Formula & Space group & System & Functional & Remark & Result & observed \\
\hline
monoclinic IrLu$_3$O$_7$ & P2$_1$/m, #11 & - & r2SCAN shifted to the HSE06 gap & - & theoretical onset above band gap 0.03 eV; onset of direct absorption at 10 per μm 1.93 eV; direct absorption at 589 nm 11 per μm; efficiency of an ideal solar cell 0.5 μm thick by direct absorption 25.8 % & - \\
Ag/CdSe (10$\bar{1}$0) interface & - & - & r2SCAN with HSE06 band edges & this method failed a lab check: a barrier's change between two contacts on one III–V crystal; this method failed a lab check: a barrier's change between two nitrides or other such compounds on Si or Ge & electron barrier 0.0219 eV; hole barrier 1.39 eV & Ag on CdSe: Schottky barrier for electrons 0.43 eV (298 K, vacuum-cleaved surface, photoresponse) \\
monoclinic YLaNBr$_3$ & C2/m, #12 & - & r2SCAN+rVV10 & - & electrons per atom (filled shells, La 5d) 1.5; band centre from the valence band top (filled shells, La 5d) -2.30 eV; electrons per atom (filled shells, La 4f) 0.2; band centre from the valence band top (filled shells, La 4f) -1.28 eV; electrons per atom (filled shells, Y 4d) 1.6; band centre from the valence band top (filled shells, Y 4d) -2.24 eV & - \\
KSn2Br5 & I4/mcm & (101) surface, ending in half a plane of Br over Br and Sn & r2SCAN+rVV10 & - & theoretical gap at face 2.50 eV & - \\
tetragonal Al$_4$CuIr$_3$Y$_2$ & P$\bar{4}$m2, #115 & - & r2SCAN & - & elastic constant (C11) 158 GPa; elastic constant (C12) 112 GPa; elastic constant (C13) 132 GPa; elastic constant (C33) 172 GPa; elastic constant (C44) 42.8 GPa; elastic constant (C66) 33.9 GPa & - \\
monoclinic CdC$_2$O$_4$ (cadmium oxalate) & P2$_1$/c, #14 & - & r2SCAN & - & bulk over shear modulus 1.96; longitudinal sound speed 4.71 km/s; transverse sound speed 2.60 km/s; mean sound speed 2.89 km/s; Debye temperature 378 K; minimum lattice thermal conductivity 1.1 W/(m K) & - \\
Bi2SbAsS6Se2 & P1 & - & r2SCAN & - & mean electron effective mass 0.87 electron masses & - \\
trigonal ZrLiKF$_6$ & P312, #149 & - & HSE06 & - & elastic constant C33 32.42 GPa; elastic constant C44 12.40 GPa; Poisson's ratio (Hill average) 0.293; longitudinal speed of sound in a polycrystal 3.836 km/s; transverse speed of sound in a polycrystal 2.077 km/s; elastic Debye temperature 271.6 K & - \\
LiI & P-3m1 & +1% uniaxial strain along [1-100] & DD-r2SCANH & - & theoretical band gap 6.7 eV & unstrained LiI (NaCl structure, Fm-3m): band gap 6.1 eV \\
cubic SnSc$_3$ & Pm$\bar{3}$m, #221 & - & r2SCAN & - & net magnetic moment 0.7 μB per atom & - \\
triclinic C$_{12}$H$_{15}$CuN$_3$O$_5$ & P$\bar{1}$, #2 & - & r2SCAN+rVV10 & - & volume 10 Å³ per atom & - \\
rhombohedral Sn$_2$CuRh$_2$Zr$_2$Li & R3m, #160 & temperature: 300 & Boltzmann equation in r2SCAN+rVV10 & - & mean lattice thermal conductivity at 300 K by the Boltzmann equation in r2SCAN 1.84 W/(m K); lattice thermal conductivity in its worst direction at 300 K by the Boltzmann equation in r2SCAN 1.80 W/(m K); ratio of the best direction's lattice thermal conductivity to the worst's at 300 K by the Boltzmann equation in r2SCAN 1.06; mean width of the phonons, as a share of their frequency, at 300 K by the Boltzmann equation in r2SCAN 3.60 %; share of the lattice thermal conductivity that is tunnelling between modes at 300 K by the Boltzmann equation in r2SCAN 14.57 % & - \\